{"compound": "Mg2Pd3Sb2", "space_group": "R3m", "method": "r2SCAN meta-GGA", "remark": "metallic, and in good metals electrons carry most of the heat", "Pugh's ratio B/G": 3.25, "P-wave velocity V_P [km s⁻¹]": 4.23, "v_t [km s⁻¹]": 1.98, "Debye-averaged speed of sound [km s⁻¹]": 2.23, "T_D [K]": 249, "amorphous limit of the lattice thermal conductivity [W m-1 K-1]": 0.65}
{"compound": "SrPtCuAs2", "space_group": "P4/nmm, #129", "method": "r2SCAN meta-GGA", "remark": "metallic, and in good metals electrons carry most of the heat", "Pugh's ratio B/G": 2.41, "P-wave velocity V_P [km s⁻¹]": 4.18, "v_t [km s⁻¹]": 2.16, "Debye-averaged speed of sound [km s⁻¹]": 2.42, "T_D [K]": 267, "amorphous limit of the lattice thermal conductivity [W m-1 K-1]": 0.65}
{"compound": "La3CuAg2In3", "space_group": "P-62m, #189", "method": "r2SCAN meta-GGA", "remark": "metallic, and in good metals electrons carry most of the heat", "Pugh's ratio B/G": 2.31, "P-wave velocity V_P [km s⁻¹]": 3.65, "v_t [km s⁻¹]": 1.91, "Debye-averaged speed of sound [km s⁻¹]": 2.14, "T_D [K]": 217, "amorphous limit of the lattice thermal conductivity [W m-1 K-1]": 0.48}
{"compound": "Sr2MgIr3Ga4", "space_group": "P-4m2, #115", "method": "r2SCAN meta-GGA", "remark": "metallic, and in good metals electrons carry most of the heat", "Pugh's ratio B/G": 3.49, "P-wave velocity V_P [km s⁻¹]": 3.95, "v_t [km s⁻¹]": 1.80, "Debye-averaged speed of sound [km s⁻¹]": 2.03, "T_D [K]": 223, "amorphous limit of the lattice thermal conductivity [W m-1 K-1]": 0.57}
{"compound": "CaPtInSn", "space_group": "C2/m, #12", "method": "r2SCAN meta-GGA", "remark": "metallic, and in good metals electrons carry most of the heat", "Pugh's ratio B/G": 1.98, "P-wave velocity V_P [km s⁻¹]": 3.86, "v_t [km s⁻¹]": 2.12, "Debye-averaged speed of sound [km s⁻¹]": 2.36, "T_D [K]": 249, "amorphous limit of the lattice thermal conductivity [W m-1 K-1]": 0.56}
{"compound": "VTe3", "space_group": "P2_1/c, #14", "method": "r2SCAN+rVV10", "Pugh's ratio B/G": 1.76, "P-wave velocity V_P [km s⁻¹]": 2.93, "v_t [km s⁻¹]": 1.67, "Debye-averaged speed of sound [km s⁻¹]": 1.85, "T_D [K]": 180, "amorphous limit of the lattice thermal conductivity [W m-1 K-1]": 0.37}
{"compound": "Sc2CrFeSi2C", "space_group": "Cm, #8", "method": "r2SCAN meta-GGA", "remark": "metallic, and in good metals electrons carry most of the heat", "Pugh's ratio B/G": 1.75, "P-wave velocity V_P [km s⁻¹]": 7.42, "v_t [km s⁻¹]": 4.22, "Debye-averaged speed of sound [km s⁻¹]": 4.69, "T_D [K]": 578, "amorphous limit of the lattice thermal conductivity [W m-1 K-1]": 1.5}
{"compound": "Ni5Ge", "space_group": "Cmmm, #65", "method": "r2SCAN meta-GGA", "remark": "metallic, and in good metals electrons carry most of the heat", "Pugh's ratio B/G": 2.37, "P-wave velocity V_P [km s⁻¹]": 5.93, "v_t [km s⁻¹]": 3.08, "Debye-averaged speed of sound [km s⁻¹]": 3.45, "T_D [K]": 463, "amorphous limit of the lattice thermal conductivity [W m-1 K-1]": 1.4}
{"compound": "ZnAlON", "space_group": "Pmc2_1, #26", "method": "r2SCAN meta-GGA", "Pugh's ratio B/G": 2.17, "P-wave velocity V_P [km s⁻¹]": 7.77, "v_t [km s⁻¹]": 4.15, "Debye-averaged speed of sound [km s⁻¹]": 4.64, "T_D [K]": 620, "amorphous limit of the lattice thermal conductivity [W m-1 K-1]": 1.8}
{"compound": "La4Ni3Sn8", "space_group": "Pmm2, #25", "method": "r2SCAN meta-GGA", "remark": "metallic, and in good metals electrons carry most of the heat", "Pugh's ratio B/G": 1.87, "P-wave velocity V_P [km s⁻¹]": 4.08, "v_t [km s⁻¹]": 2.28, "Debye-averaged speed of sound [km s⁻¹]": 2.54, "T_D [K]": 259, "amorphous limit of the lattice thermal conductivity [W m-1 K-1]": 0.56}
{"compound": "Zr4GeC2Sb", "space_group": "P-6m2, #187", "method": "r2SCAN meta-GGA", "remark": "metallic, and in good metals electrons carry most of the heat", "Pugh's ratio B/G": 2.08, "P-wave velocity V_P [km s⁻¹]": 5.86, "v_t [km s⁻¹]": 3.17, "Debye-averaged speed of sound [km s⁻¹]": 3.54, "T_D [K]": 408, "amorphous limit of the lattice thermal conductivity [W m-1 K-1]": 1.0}
{"compound": "Ni2Se", "space_group": "Cmcm", "method": "r2SCAN+rVV10", "remark": "metallic, and in good metals electrons carry most of the heat", "Pugh's ratio B/G": 1.51, "P-wave velocity V_P [km s⁻¹]": 3.67, "v_t [km s⁻¹]": 2.17, "Debye-averaged speed of sound [km s⁻¹]": 2.41, "T_D [K]": 288, "amorphous limit of the lattice thermal conductivity [W m-1 K-1]": 0.72}
{"compound": "MnIr2Zn", "space_group": "Fm-3m", "method": "r2SCAN meta-GGA", "remark": "metallic, and in good metals electrons carry most of the heat", "Pugh's ratio B/G": 2.17, "P-wave velocity V_P [km s⁻¹]": 4.93, "v_t [km s⁻¹]": 2.63, "Debye-averaged speed of sound [km s⁻¹]": 2.94, "T_D [K]": 367, "amorphous limit of the lattice thermal conductivity [W m-1 K-1]": 1.0}
{"compound": "Y2Bi", "space_group": "P4/nmm, #129", "method": "r2SCAN+rVV10", "remark": "metallic, and in good metals electrons carry most of the heat", "Pugh's ratio B/G": 1.68, "P-wave velocity V_P [km s⁻¹]": 3.86, "v_t [km s⁻¹]": 2.22, "Debye-averaged speed of sound [km s⁻¹]": 2.47, "T_D [K]": 238, "amorphous limit of the lattice thermal conductivity [W m-1 K-1]": 0.49}
{"compound": "Ba3Cr2TaO9", "space_group": "Ama2, #40", "method": "r2SCAN+U", "Pugh's ratio B/G": 1.75, "P-wave velocity V_P [km s⁻¹]": 6.11, "v_t [km s⁻¹]": 3.48, "Debye-averaged speed of sound [km s⁻¹]": 3.87, "T_D [K]": 487, "amorphous limit of the lattice thermal conductivity [W m-1 K-1]": 1.3}
{"compound": "Mg5InSn6", "space_group": "Immm, #71", "method": "r2SCAN meta-GGA", "remark": "metallic, and in good metals electrons carry most of the heat", "Pugh's ratio B/G": 4.96, "P-wave velocity V_P [km s⁻¹]": 3.41, "v_t [km s⁻¹]": 1.36, "Debye-averaged speed of sound [km s⁻¹]": 1.54, "T_D [K]": 159, "amorphous limit of the lattice thermal conductivity [W m-1 K-1]": 0.41}